According to the study of adsorption in HSE06 (starting from r2SCAN+rVV10's structures), the (101) facet of silver mercury tin telluride (Ag₂HgSnTe₄) (space group I4̄, #82) has an adsorption energy of CO by HSE06 of -0.14 eV.

According to the study of adsorption in HSE06 (starting from r2SCAN's structures), the (010) surface plane of Li$_2$GaRhTi$_2$O$_8$ (space group P2$_1$2$_1$2$_1$, orthorhombic) has an adsorption energy of CO by HSE06 of -1.64 eV, an adsorption energy of NH3 by HSE06 of -1.51 eV and an adsorption energy of CO less that of NH3 by HSE06 of -0.14 eV.